Computed values

According to r2SCAN, Sc12Co6Te (space group Im-3) has a net magnetic moment of 1.08 μB/formula unit.
At the r2SCAN+U level, B2 Co1 Cu1 O5 (space group P42/mcm, no. 132) shows a net magnetic moment of 2.00 μB/formula unit.
According to r2SCAN, Ti$_2$ScN$_2$ (space group #71) has a net magnetic moment of 0.00 μB/formula unit.
According to r2SCAN, Mn4Rh3Pd2Hg3 (space group Pmmm) has a net magnetic moment of 0.00 μB/formula unit.
According to r2SCAN+rVV10, InO (space group #139) has a net magnetic moment of 0.00 μB/formula unit.
According to PBE, CrTaHfN$_3$ (space group #44) (remark: another spin order may be lower) has a net magnetic moment of 2.04 μB/formula unit.
According to optB86b-vdW, VWO$_4$ (space group #44) (remark: another spin order may be lower) has a net magnetic moment of 2.05 μB/formula unit.
According to r2SCAN, NaAgXeO2 (space group I41/amd) has a net magnetic moment of 0.00 μB/formula unit.
At the PBEsol level, Hf2Pt2Co2ZnGa (space group P-4m2) (remark: another spin order may be lower) shows a net magnetic moment of 2.24 μB/formula unit.
According to PBEsol, Na2MoF6 (space group P-31m) has a net magnetic moment of 2.00 μB/formula unit.
At the r2SCAN+rVV10 level, Zr$_5$KN$_5$ (space group #129) shows a net magnetic moment of 0.00 μB/formula unit.
At the optB88-vdW level, FeCoPt4Ni4 (space group P4mm) (remark: another spin order may be lower) shows a net magnetic moment of 8.56 μB/formula unit.